Simulation summary

r2SCAN gives monoclinic Al₄InGaP₄As₂ in Cm, monoclinic a unit-cell volume (Z = 2) of 528.8 Å³.

LDA predicts that trigonal InBNP in P3m1, trigonal has a cell volume V (Z = 2) of 105.0 Å³ and a volume per atom of 13.12 Å³.

r2SCAN predicts that zinc-blende GaAs in F-43m has a unit cell volume of 181.9 Å³, a number of formula units Z of 4 and a volume per atom of 22.74 Å³.

PBE+U predicts that orthorhombic rubidium iron oxide (Rb₂Fe₆O₇) in Pnnm, orthorhombic has a unit cell volume of 438.6 Å³, a number of formula units Z of 2 and a volume per atom of 14.62 Å³.

r²SCAN-L predicts that BaMoO4 in I41/amd has a cell volume of 456.6 Å³ and a number of atoms in the cell of 24.

MACE-MPA-0+D3(BJ) (machine-learned potential) gives triclinic Y₂Ga₂AlInN₆ in P1, triclinic a unit cell volume (12 atoms) of 164.1 Å³.

r2SCAN gives orthorhombic SiPS in Pbam, orthorhombic a volume of the unit cell of 251.6 Å³, a number of formula units Z of 4 and a volume per atom of 20.97 Å³.

r2SCAN predicts that Zr3Sn2N2 in R-3m has a volume of the conventional unit cell (hexagonal axes, Z = 3) of 352.6 Å³.

r2SCAN gives beta-TeO₃ a cell volume (hexagonal axes) of 277.0 Å³ and a number of formula units Z of 6.

PBE+D3(BJ) predicts that AlB3As4 in Imm2 (remark: doubtful: it relaxed to a cell whose proportions differ from the given one's by over 8%) has a cell volume of 309.3 Å³ and a number of formula units Z of 2.

r2SCAN predicts that Gd3InO6 in C2/m has a volume of the unit cell of 560.0 Å³ and a number of atoms in the cell of 40.

r2SCAN gives cubic ruthenium germanide (Ru₃Ge₇) in Im3̄m, cubic a cell volume (Z = 4) of 653.6 Å³ and a volume per atom of 16.34 Å³.

MACE-MPA-0 (machine-learned potential) predicts that Zn2In3 in P-3m1 (remark: doubtful: it relaxed to a cell whose proportions differ from the given one's by over 8%) has a unit cell volume (Z = 1) of 119.1 Å³.

rev-vdW-DF2 gives tetragonal Ta₂Mo₂GeSi₇ in P4mm, tetragonal a cell volume of 173.3 Å³ and a number of formula units Z of 1.

HSE06 predicts that monoclinic molybdenum chromium nitride (Mo₅CrN₆) in C2/m, monoclinic has a unit-cell volume (Z = 2) of 233.0 Å³.

r²SCAN+U predicts that trigonal silver plutonium tin chloride (AgPuSnCl₆) in P3̄1c, trigonal has a volume of the conventional unit cell of 519.1 Å³ and a number of formula units Z of 2.

r²SCAN+rVV10 gives orthorhombic dysprosium bismuth selenide (DyBiSe₃) in Pnma, orthorhombic a conventional cell volume (Z = 4) of 522.0 Å³.

PBEsol predicts that tetragonal titanium iridium germanide (TiIr₄Ge₃) in I4/mmm, tetragonal has a cell volume of 231.4 Å³ and a number of atoms in the cell of 16.

SevenNet-0 (machine-learned potential) predicts that PdNiGe in P4/nmm has a cell volume V (Z = 2) of 83.29 Å³.

r2SCAN predicts that Ba4ZrO6 in R-3c has a conventional cell volume (hexagonal axes) of 1214 Å³, a number of formula units Z of 6 and a volume per atom of 18.39 Å³.

r²SCAN+rVV10 predicts that monoclinic sodium nickel cobalt oxide (NaNi₂CoO₆) in C2/m, monoclinic has a cell volume (40 atoms) of 389.6 Å³ and a volume per atom of 9.740 Å³.

r²SCAN+D3(BJ)-ATM predicts that tetragonal Ca-Y-Ag-Au compound CaY₂Ag₂Au in I4mm, tetragonal has a unit cell volume of 564.3 Å³ and a number of atoms in the cell of 24.

PBE+U gives monoclinic sodium lithium vanadium oxide (NaLi₃V₄O₁₂) in C2, monoclinic a cell volume (40 atoms) of 677.6 Å³.

r2SCAN gives hexagonal yttrium niobium nitride (YNbN₂) in P6₃/mmc, hexagonal a unit cell volume (8 atoms) of 97.36 Å³.

r2SCAN predicts that orthorhombic Ta-Ir compound TaIr₂ in Cmmm, orthorhombic has a cell volume V of 182.6 Å³, a number of formula units Z of 4 and a volume per atom of 15.22 Å³.

r²SCAN+D3(BJ) gives monoclinic SbS₂ in C2/m, monoclinic a conventional cell volume of 573.0 Å³, a number of formula units Z of 8 and a volume per atom of 23.88 Å³.

r2SCAN predicts that In7AlN8 in P3m1 has a unit cell volume of 239.0 Å³ and a number of atoms in the cell of 16.

PBE predicts that body-centered cubic V has a volume of the unit cell of 26.95 Å³ and a number of atoms in the cell of 2.

r2SCAN gives tetragonal Mn-Fe-Al compound Mn₃FeAl₄ in P4/mmm, tetragonal a unit cell volume of 108.9 Å³ and a number of formula units Z of 1.

r2SCAN predicts that monoclinic MgNiPt₃S₅O₃ in Cm, monoclinic has a volume of the conventional unit cell of 437.3 Å³ and a number of formula units Z of 2.

r²SCAN+rVV10 gives orthorhombic magnesium zinc oxide (Mg₂ZnO₃) in Fddd, orthorhombic a conventional cell volume of 899.5 Å³, a number of formula units Z of 16 and a volume per atom of 9.370 Å³.

r²SCAN+rVV10 predicts that Mn6AlGe in P-6m2 (remark: not the ground state) has a conventional cell volume (Z = 1) of 110.7 Å³.